Within HSE, F on O's site next to La on Zr's site in monoclinic ZrO2 (P21/c) (remark: the host may rearrange around F_O–La_Zr(+2); the host may rearrange around La_Zr(+1)) is found to have a binding energy Eb for F_{O}[+] + La_{Zr}[+] ⇌ (F_{O}-La_{Zr})[2+] (> 0 is attractive) of 0.20 eV.

C on O's site next to S on O's site in monoclinic HfO2 (P21/c) was studied in PBE0 (remark: C_O–S_O(+4) may not be converged; a level of C_O–S_O may be missing), where its binding energy Eb for C_{O}[4+] + S_{O}[0] ⇌ (C_{O}-S_{O})[4+] (> 0 is attractive) equals 1.30 eV.